First-principles data

* cuspidine-type Pr4Ga2O9: r²SCAN shifted to the HSE06 gap principal index of refraction at λ = 589 nm with vibration direction 27° from c 1.90, index of refraction at 46° to the a-axis for a wavelength of 589 nm 1.91, refractive index at 589 nm for light polarized along b 1.92
* C2Cl6 in Pnma: r²SCAN+rVV10 shifted to the HSE06 gap real part of the refractive index for E ∥ a at 589 nm 1.82, refractive index at 589 nm for light polarized along b 1.83, nc(589 nm) 1.70
* NaTlCa2Cl8 in P2/m: r²SCAN+rVV10 shifted to the HSE06 gap principal index of refraction at λ = 589 nm with vibration direction 29° from c 1.80, index of refraction at 29° to the a-axis for a wavelength of 589 nm 1.84, refractive index at 589 nm for light polarized along b 1.86
* Sc2SiO4(CO3) in P-1: r²SCAN shifted to the HSE06 gap refractive index at 589 nm in a direction 20° from the b axis 1.82, principal index of refraction at λ = 589 nm with vibration direction 23° from c 1.90, n (λ = 589 nm, E nearly ⊥ bc) 1.92
* C11H15NO3 in P-1: r²SCAN+rVV10 shifted to the HSE06 gap refractive index at 589 nm in a direction 32° from the b axis 1.56, index of refraction at 38° to the a-axis for a wavelength of 589 nm 1.75, principal index of refraction at λ = 589 nm with vibration direction 20° from c 1.86
* SmErCr2O8 in F222: r²SCAN+U shifted to the HSE06 gap real part of the refractive index for E ∥ a at 589 nm 2.62, refractive index at 589 nm for light polarized along b 2.44, nc(589 nm) 2.46
* CsCu3TiSe4 in P2_1/m: r²SCAN+rVV10 shifted to the HSE06 gap RI at 589 nm (close to the ab-plane normal) 2.73, refractive index at 589 nm for light polarized along b 2.89, index of refraction at 5° to the a-axis for a wavelength of 589 nm 3.18
* Sr4Bi2O in I4mm: r²SCAN+rVV10 shifted to the HSE06 gap ordinary-ray index of refraction at a wavelength of 589 nm 3.53, nc(589 nm) 3.44
* SnSbF5 in Pbcm: r²SCAN+rVV10 shifted to the HSE06 gap real part of the refractive index for E ∥ a at 589 nm 1.79, refractive index at 589 nm for light polarized along b 1.82, nc(589 nm) 1.86
* K2Sr2NpO6 in C2/m: r²SCAN shifted to the HSE06 gap index of refraction at 589 nm for light polarized perpendicular to the ab-plane 1.72, real part of the refractive index for E ∥ a at 589 nm 1.79, refractive index at 589 nm for light polarized along b 1.81
* Li2HgSnSe4 in I-42m: r²SCAN+rVV10 shifted to the HSE06 gap ordinary-ray index of refraction at a wavelength of 589 nm 2.88, nc(589 nm) 2.87
* TlHF3 in C2/c: r²SCAN shifted to the HSE06 gap refractive index along a* (λ = 589 nm) 1.74, refractive index at 589 nm for light polarized along b 1.80, nc(589 nm) 1.87
* BaLa2RuO7 in P21/c: r²SCAN shifted to the HSE06 gap principal index of refraction at λ = 589 nm with vibration direction 46° from c 2.39, refractive index at 589 nm in a direction 39° from the b axis 2.78, principal index of refraction at λ = 589 nm with vibration direction 47° from c 3.22
* Sr3GdCoO6 in R-3c: r²SCAN+U shifted to the HSE06 gap ordinary-ray index of refraction at a wavelength of 589 nm 2.02, nc(589 nm) 2.12
* Ni2InSeS2 in Cc: r²SCAN shifted to the HSE06 gap index of refraction at 6° to the a-axis for a wavelength of 589 nm 3.79, refractive index at 589 nm for light polarized along b 3.20, RI at 589 nm (close to the ab-plane normal) 3.80
* Tl3PmBi2S6 in C2/m: r²SCAN+rVV10 shifted to the HSE06 gap index of refraction at 49° to the a-axis for a wavelength of 589 nm 3.82, refractive index at 589 nm for light polarized along b 3.83, principal index of refraction at λ = 589 nm with vibration direction 31° from c 3.86
* hemimorphite (Zn4Si2O7(OH)2·H2O): r²SCAN shifted to the HSE06 gap real part of the refractive index for E ∥ a at 589 nm 1.60, refractive index at 589 nm for light polarized along b 1.59, nc(589 nm) 1.62 [measured: refractive index 1.62 (hemimorphite, at 589 nm, mean index), refractive index 1.62 (hemimorphite, at 589 nm, single value)]
* KIn2NpI6 in R3: r²SCAN+rVV10 shifted to the HSE06 gap ordinary-ray index of refraction at a wavelength of 589 nm 2.13, nc(589 nm) 2.11
* K4Ce3PuSe8 in R-3m: r²SCAN+rVV10 shifted to the HSE06 gap ordinary-ray index of refraction at a wavelength of 589 nm 2.20, nc(589 nm) 2.05
* Li3ScBr4Cl2 in C2: r²SCAN shifted to the HSE06 gap principal index of refraction at λ = 589 nm with vibration direction 29° from c 1.82, index of refraction at 49° to the a-axis for a wavelength of 589 nm 1.87, refractive index at 589 nm for light polarized along b 1.89
* FrAuBr3 in I4/mmm: r²SCAN+rVV10 shifted to the HSE06 gap ordinary-ray index of refraction at a wavelength of 589 nm 1.30, nc(589 nm) 2.29
* Ti3O5 in C2/m: r²SCAN+U shifted to the HSE06 gap refractive index at 589 nm for light polarized along b 2.36, index of refraction at 29° to the a-axis for a wavelength of 589 nm 2.99, principal index of refraction at λ = 589 nm with vibration direction 31° from c 3.69 [measured: refractive index 2.32 (at 589 nm, greatest principal value)]
* TlAg2CaCl8 in P2/m: r²SCAN+rVV10 shifted to the HSE06 gap refractive index at 589 nm for light polarized along b 1.77, principal index of refraction at λ = 589 nm with vibration direction 38° from c 2.24, index of refraction at 42° to the a-axis for a wavelength of 589 nm 2.79
* CsPrSiTe4 in P2_1/m: r²SCAN+rVV10 shifted to the HSE06 gap principal index of refraction at λ = 589 nm with vibration direction 34° from c 2.73, index of refraction at 14° to the a-axis for a wavelength of 589 nm 3.05, refractive index at 589 nm for light polarized along b 3.09